Calculated properties

[r²SCAN + SOC] InGeS3 [P-31m], electrons: Seebeck coefficient α for a doping density of 1e+18/cm³ at 600 K = -386 μV K⁻¹, Seebeck coefficient α for a doping density of 1e+19/cm³ at 600 K = -198 μV K⁻¹, Seebeck coefficient α for a doping density of 1e+20/cm³ at 600 K = -66 μV K⁻¹
[r²SCAN + SOC] monoclinic AsSb₃Sn₂Zn₂ [C2], holes (remark: The undoped crystal's own electrons and holes change the coefficient by 10 μV/K or more up to 10¹⁸ per cm³ at 300 K, up to 10¹⁹ at 600 K and up to 10²⁰ at 900 K, and the second set's often at heavier doping and lower temperature too. Those values, of which some even have their sign reversed, hang on the gap, and on giving electrons and holes the same relaxation time. r2SCAN usually makes a gap too narrow. HSE06 gives these bands a gap of 0.35 eV): Seebeck coefficient α for a doping density of 1e+18/cm³ at 600 K = -62 μV K⁻¹, Seebeck coefficient α for a doping density of 1e+19/cm³ at 600 K = 143 μV K⁻¹, Seebeck coefficient α for a doping density of 1e+20/cm³ at 600 K = 132 μV K⁻¹
[r²SCAN + SOC] rhombohedral BaO₈P₂Sr₂ [R-3m], holes: Seebeck coefficient α for a doping density of 1e+18/cm³ at 600 K = 841 μV K⁻¹, Seebeck coefficient α for a doping density of 1e+19/cm³ at 600 K = 643 μV K⁻¹, Seebeck coefficient α for a doping density of 1e+20/cm³ at 600 K = 444 μV K⁻¹, Seebeck coefficient α for a doping density of 1e+21/cm³ at 600 K = 246 μV K⁻¹
[HSE06 + SOC] tetragonal GeS (germanium(II) sulfide) [P4/nmm], CB electrons: Seebeck coefficient α for a doping density of 1e+18/cm³ at 600 K = -625 μV K⁻¹, Seebeck coefficient α for a doping density of 1e+19/cm³ at 600 K = -430 μV K⁻¹, Seebeck coefficient α for a doping density of 1e+20/cm³ at 600 K = -256 μV K⁻¹, Seebeck coefficient α for a doping density of 1e+21/cm³ at 600 K = -125 μV K⁻¹
[r²SCAN + SOC] orthorhombic Ba₃OSn [Imma], CB electrons (remark: The undoped crystal's own electrons and holes change the coefficient by 10 μV/K or more up to 10¹⁹ per cm³ at 300 K, up to 10²⁰ at 600 K and up to 10²⁰ at 900 K, and the second set's often at heavier doping and lower temperature too. Those values, of which some even have their sign reversed, hang on the gap, and on giving electrons and holes the same relaxation time. r2SCAN can close a real gap): Seebeck coefficient α for a doping density of 1e+18/cm³ at 600 K = 24 μV K⁻¹, Seebeck coefficient α for a doping density of 1e+19/cm³ at 600 K = 0 μV K⁻¹, Seebeck coefficient α for a doping density of 1e+20/cm³ at 600 K = -105 μV K⁻¹, Seebeck coefficient α for a doping density of 1e+21/cm³ at 600 K = -81 μV K⁻¹
[r²SCAN + SOC] tetragonal Li₂CN₂ (lithium carbodiimide) [I4/mmm], CB electrons: Seebeck coefficient α for a doping density of 1e+18/cm³ at 600 K = -584 μV K⁻¹, Seebeck coefficient α for a doping density of 1e+19/cm³ at 600 K = -387 μV K⁻¹, Seebeck coefficient α for a doping density of 1e+20/cm³ at 600 K = -202 μV K⁻¹, Seebeck coefficient α for a doping density of 1e+21/cm³ at 600 K = -69 μV K⁻¹
[r²SCAN + SOC] orthorhombic AuTe₂Y [Amm2], CB electrons (remark: The undoped crystal's own electrons and holes change the coefficient by 10 μV/K or more up to 10²¹ per cm³ at 300 K, up to 10²¹ at 600 K and up to 10²¹ at 900 K, and the second set's often at heavier doping and lower temperature too. Those values hang on the overlap, and on giving electrons and holes the same relaxation time. r2SCAN can close a real gap. HSE06 gives these bands no gap): Seebeck coefficient α for a doping density of 1e+18/cm³ at 600 K = -3 μV K⁻¹, Seebeck coefficient α for a doping density of 1e+19/cm³ at 600 K = -2 μV K⁻¹, Seebeck coefficient α for a doping density of 1e+20/cm³ at 600 K = -2 μV K⁻¹, Seebeck coefficient α for a doping density of 1e+21/cm³ at 600 K = -1 μV K⁻¹
[r²SCAN + SOC] orthorhombic Ca₂GePd₂ [Fdd2], CB electrons (remark: The undoped crystal's own electrons and holes change the coefficient by 10 μV/K or more up to 10²¹ per cm³ at 300 K, up to 10²¹ at 600 K and up to 10²¹ at 900 K, and the second set's often at heavier doping and lower temperature too. Those values hang on the overlap, and on giving electrons and holes the same relaxation time. HSE06 gives these bands no gap): Seebeck coefficient α for a doping density of 1e+18/cm³ at 600 K = -9 μV K⁻¹, Seebeck coefficient α for a doping density of 1e+19/cm³ at 600 K = -10 μV K⁻¹, Seebeck coefficient α for a doping density of 1e+20/cm³ at 600 K = -13 μV K⁻¹, Seebeck coefficient α for a doping density of 1e+21/cm³ at 600 K = -33 μV K⁻¹
[HSE06 + SOC] tetragonal Ba₂LaO₈TaZn₂ [P4/mmm], holes: Seebeck coefficient α for a doping density of 1e+18/cm³ at 600 K = 607 μV K⁻¹, Seebeck coefficient α for a doping density of 1e+19/cm³ at 600 K = 409 μV K⁻¹, Seebeck coefficient α for a doping density of 1e+20/cm³ at 600 K = 217 μV K⁻¹, Seebeck coefficient α for a doping density of 1e+21/cm³ at 600 K = 55 μV K⁻¹
[HSE06 hybrid DFT] rhombohedral AlH₆Pr [R-3m], CB electrons: Seebeck coefficient α for a doping density of 1e+18/cm³ at 600 K = -539 μV K⁻¹, Seebeck coefficient α for a doping density of 1e+19/cm³ at 600 K = -349 μV K⁻¹, Seebeck coefficient α for a doping density of 1e+20/cm³ at 600 K = -198 μV K⁻¹, Seebeck coefficient α for a doping density of 1e+21/cm³ at 600 K = -81 μV K⁻¹
[r²SCAN + SOC] Ag3SbSe2S2 [C2], holes (remark: The undoped crystal's own electrons and holes change the coefficient by 10 μV/K or more up to 10¹⁸ per cm³ at 600 K and up to 10¹⁹ at 900 K, and the second set's often at heavier doping and lower temperature too. Those values, of which some even have their sign reversed, hang on the gap, and on giving electrons and holes the same relaxation time. r2SCAN usually makes a gap too narrow. HSE06 gives these bands a gap of 1.07 eV): Seebeck coefficient α for a doping density of 1e+18/cm³ at 600 K = 562 μV K⁻¹, Seebeck coefficient α for a doping density of 1e+19/cm³ at 600 K = 416 μV K⁻¹, Seebeck coefficient α for a doping density of 1e+20/cm³ at 600 K = 243 μV K⁻¹, Seebeck coefficient α for a doping density of 1e+21/cm³ at 600 K = 127 μV K⁻¹
[HSE06 + SOC] LiZnSb [F-43m], holes: Seebeck coefficient α for a doping density of 1e+18/cm³ at 600 K = 478 μV K⁻¹, Seebeck coefficient α for a doping density of 1e+19/cm³ at 600 K = 285 μV K⁻¹, Seebeck coefficient α for a doping density of 1e+20/cm³ at 600 K = 123 μV K⁻¹
[r²SCAN + SOC] tetragonal Ag₂AlGaSe₄ [I-4], holes: Seebeck coefficient α for a doping density of 1e+18/cm³ at 600 K = 666 μV K⁻¹, Seebeck coefficient α for a doping density of 1e+19/cm³ at 600 K = 470 μV K⁻¹, Seebeck coefficient α for a doping density of 1e+20/cm³ at 600 K = 286 μV K⁻¹, Seebeck coefficient α for a doping density of 1e+21/cm³ at 600 K = 140 μV K⁻¹
[HSE06 + SOC] monoclinic Cs₂F₇Pa [C2/c], holes (remark: The holes are so heavy that they may hop rather than move in bands, which the calculation assumes): Seebeck coefficient α for a doping density of 1e+18/cm³ at 600 K = 784 μV K⁻¹, Seebeck coefficient α for a doping density of 1e+19/cm³ at 600 K = 586 μV K⁻¹, Seebeck coefficient α for a doping density of 1e+20/cm³ at 600 K = 387 μV K⁻¹, Seebeck coefficient α for a doping density of 1e+21/cm³ at 600 K = 185 μV K⁻¹
[r²SCAN + SOC] hexagonal AgLaPb [P6₃mc], holes (remark: The undoped crystal's own electrons and holes change the coefficient by 10 μV/K or more up to 10²⁰ per cm³ at 300 K, up to 10²⁰ at 600 K and up to 10²⁰ at 900 K, and the second set's often at heavier doping and lower temperature too. Those values, of which some even have their sign reversed, hang on the overlap, and on giving electrons and holes the same relaxation time. r2SCAN can close a real gap): Seebeck coefficient α for a doping density of 1e+18/cm³ at 600 K = -43 μV K⁻¹, Seebeck coefficient α for a doping density of 1e+19/cm³ at 600 K = -41 μV K⁻¹, Seebeck coefficient α for a doping density of 1e+20/cm³ at 600 K = -17 μV K⁻¹, Seebeck coefficient α for a doping density of 1e+21/cm³ at 600 K = 52 μV K⁻¹
[HSE06 + SOC] tetragonal BiGaHf₂Ni₂ [I-42d], holes: Seebeck coefficient α for a doping density of 1e+18/cm³ at 600 K = 33 μV K⁻¹, Seebeck coefficient α for a doping density of 1e+19/cm³ at 600 K = 428 μV K⁻¹, Seebeck coefficient α for a doping density of 1e+20/cm³ at 600 K = 277 μV K⁻¹, Seebeck coefficient α for a doping density of 1e+21/cm³ at 600 K = 104 μV K⁻¹
[r²SCAN + SOC] BaSb [P-62m], holes (remark: The undoped crystal's own electrons and holes change the coefficient by 10 μV/K or more up to 10¹⁹ per cm³ at 600 K and up to 10²⁰ at 900 K, and the second set's often at heavier doping and lower temperature too. Those values, of which some even have their sign reversed, hang on the gap, and on giving electrons and holes the same relaxation time. r2SCAN usually makes a gap too narrow. HSE06 gives these bands a gap of 0.50 eV): Seebeck coefficient α for a doping density of 1e+18/cm³ at 600 K = -189 μV K⁻¹, Seebeck coefficient α for a doping density of 1e+19/cm³ at 600 K = 196 μV K⁻¹, Seebeck coefficient α for a doping density of 1e+20/cm³ at 600 K = 154 μV K⁻¹, Seebeck coefficient α for a doping density of 1e+21/cm³ at 600 K = 50 μV K⁻¹
[HSE06 + SOC] monoclinic Cu₃SSe₂TaTe [Cm], CB electrons: Seebeck coefficient α for a doping density of 1e+18/cm³ at 600 K = -708 μV K⁻¹, Seebeck coefficient α for a doping density of 1e+19/cm³ at 600 K = -509 μV K⁻¹, Seebeck coefficient α for a doping density of 1e+20/cm³ at 600 K = -312 μV K⁻¹, Seebeck coefficient α for a doping density of 1e+21/cm³ at 600 K = -120 μV K⁻¹
[r²SCAN + SOC] Ba3AsN [C2/m], electrons: Seebeck coefficient α for a doping density of 1e+18/cm³ at 600 K = -580 μV K⁻¹, Seebeck coefficient α for a doping density of 1e+19/cm³ at 600 K = -384 μV K⁻¹, Seebeck coefficient α for a doping density of 1e+20/cm³ at 600 K = -209 μV K⁻¹, Seebeck coefficient α for a doping density of 1e+21/cm³ at 600 K = -88 μV K⁻¹
[HSE06 + SOC] triclinic Ge₇Si₉ [P1], holes: Seebeck coefficient α for a doping density of 1e+18/cm³ at 600 K = 556 μV K⁻¹, Seebeck coefficient α for a doping density of 1e+19/cm³ at 600 K = 362 μV K⁻¹, Seebeck coefficient α for a doping density of 1e+20/cm³ at 600 K = 187 μV K⁻¹, Seebeck coefficient α for a doping density of 1e+21/cm³ at 600 K = 59 μV K⁻¹
[HSE06 + SOC] Ruddlesden–Popper Cs2SnI2Cl2 [I4/mmm], electrons: Seebeck coefficient α for a doping density of 1e+18/cm³ at 600 K = -503 μV K⁻¹, Seebeck coefficient α for a doping density of 1e+19/cm³ at 600 K = -306 μV K⁻¹, Seebeck coefficient α for a doping density of 1e+20/cm³ at 600 K = -125 μV K⁻¹, Seebeck coefficient α for a doping density of 1e+21/cm³ at 600 K = -55 μV K⁻¹
[r²SCAN + SOC] tetragonal Cd₂GeP₄Sn [I-4], holes (remark: The undoped crystal's own electrons and holes change the coefficient by 10 μV/K or more up to 10¹⁸ per cm³ at 900 K, and the second set's often at heavier doping and lower temperature too. Those values hang on the gap, and on giving electrons and holes the same relaxation time. r2SCAN usually makes a gap too narrow. HSE06 gives these bands a gap of 1.44 eV): Seebeck coefficient α for a doping density of 1e+18/cm³ at 600 K = 605 μV K⁻¹, Seebeck coefficient α for a doping density of 1e+19/cm³ at 600 K = 409 μV K⁻¹, Seebeck coefficient α for a doping density of 1e+20/cm³ at 600 K = 231 μV K⁻¹, Seebeck coefficient α for a doping density of 1e+21/cm³ at 600 K = 95 μV K⁻¹
[HSE06 + SOC] trigonal MgSe₂Zn [P3m1], holes: Seebeck coefficient α for a doping density of 1e+18/cm³ at 600 K = 626 μV K⁻¹, Seebeck coefficient α for a doping density of 1e+19/cm³ at 600 K = 429 μV K⁻¹, Seebeck coefficient α for a doping density of 1e+20/cm³ at 600 K = 242 μV K⁻¹, Seebeck coefficient α for a doping density of 1e+21/cm³ at 600 K = 90 μV K⁻¹
[r²SCAN + SOC] tetragonal CdHgS₂ [P-4m2], CB electrons (remark: The undoped crystal's own electrons and holes change the coefficient by 10 μV/K or more up to 10¹⁸ per cm³ at 900 K, and the second set's often at heavier doping and lower temperature too. Those values hang on the gap, and on giving electrons and holes the same relaxation time. r2SCAN usually makes a gap too narrow. HSE06 gives these bands a gap of 1.22 eV): Seebeck coefficient α for a doping density of 1e+18/cm³ at 600 K = -282 μV K⁻¹, Seebeck coefficient α for a doping density of 1e+19/cm³ at 600 K = -120 μV K⁻¹
[r²SCAN + SOC] monoclinic BaO₈P₂Si [C2/m], CB electrons: Seebeck coefficient α for a doping density of 1e+18/cm³ at 600 K = -502 μV K⁻¹, Seebeck coefficient α for a doping density of 1e+19/cm³ at 600 K = -306 μV K⁻¹, Seebeck coefficient α for a doping density of 1e+20/cm³ at 600 K = -131 μV K⁻¹, Seebeck coefficient α for a doping density of 1e+21/cm³ at 600 K = -39 μV K⁻¹
[HSE06 + SOC] orthorhombic GeS₂Se₂Sr₂ [Ama2], CB electrons: Seebeck coefficient α for a doping density of 1e+18/cm³ at 600 K = -500 μV K⁻¹, Seebeck coefficient α for a doping density of 1e+19/cm³ at 600 K = -305 μV K⁻¹, Seebeck coefficient α for a doping density of 1e+20/cm³ at 600 K = -131 μV K⁻¹
[HSE06 + SOC] tetragonal B₂₄CMg₂ [P-4n2], CB electrons: Seebeck coefficient α for a doping density of 1e+18/cm³ at 600 K = -553 μV K⁻¹, Seebeck coefficient α for a doping density of 1e+19/cm³ at 600 K = -357 μV K⁻¹, Seebeck coefficient α for a doping density of 1e+20/cm³ at 600 K = -179 μV K⁻¹, Seebeck coefficient α for a doping density of 1e+21/cm³ at 600 K = -71 μV K⁻¹
[r²SCAN + SOC] tetragonal GePt₃ [I4/mcm], holes (remark: The undoped crystal's own electrons and holes change the coefficient by 10 μV/K or more up to 10²¹ per cm³ at 300 K, up to 10²¹ at 600 K and up to 10²¹ at 900 K, and the second set's often at heavier doping and lower temperature too. Those values hang on the overlap, and on giving electrons and holes the same relaxation time. HSE06 gives these bands no gap): Seebeck coefficient α for a doping density of 1e+18/cm³ at 600 K = 31 μV K⁻¹, Seebeck coefficient α for a doping density of 1e+19/cm³ at 600 K = 32 μV K⁻¹, Seebeck coefficient α for a doping density of 1e+20/cm³ at 600 K = 39 μV K⁻¹, Seebeck coefficient α for a doping density of 1e+21/cm³ at 600 K = 75 μV K⁻¹
[r²SCAN + SOC] triclinic BaO₉Si₃Sr₂ [P-1], holes: Seebeck coefficient α for a doping density of 1e+18/cm³ at 600 K = 722 μV K⁻¹, Seebeck coefficient α for a doping density of 1e+19/cm³ at 600 K = 524 μV K⁻¹, Seebeck coefficient α for a doping density of 1e+20/cm³ at 600 K = 324 μV K⁻¹, Seebeck coefficient α for a doping density of 1e+21/cm³ at 600 K = 111 μV K⁻¹
[HSE06 + SOC] Bi2WO6 [Pca21], electrons: Seebeck coefficient α for a doping density of 1e+18/cm³ at 600 K = -619 μV K⁻¹, Seebeck coefficient α for a doping density of 1e+19/cm³ at 600 K = -421 μV K⁻¹, Seebeck coefficient α for a doping density of 1e+20/cm³ at 600 K = -228 μV K⁻¹, Seebeck coefficient α for a doping density of 1e+21/cm³ at 600 K = -67 μV K⁻¹
[HSE06 + SOC] tetragonal Nb₉O₂₅P [I-4], holes: Seebeck coefficient α for a doping density of 1e+18/cm³ at 600 K = 722 μV K⁻¹, Seebeck coefficient α for a doping density of 1e+19/cm³ at 600 K = 524 μV K⁻¹, Seebeck coefficient α for a doping density of 1e+20/cm³ at 600 K = 327 μV K⁻¹, Seebeck coefficient α for a doping density of 1e+21/cm³ at 600 K = 140 μV K⁻¹
[HSE06 + SOC] rhombohedral Bi₂CaTe₄ [R-3m], CB electrons: Seebeck coefficient α for a doping density of 1e+18/cm³ at 600 K = -138 μV K⁻¹, Seebeck coefficient α for a doping density of 1e+19/cm³ at 600 K = -160 μV K⁻¹, Seebeck coefficient α for a doping density of 1e+20/cm³ at 600 K = -80 μV K⁻¹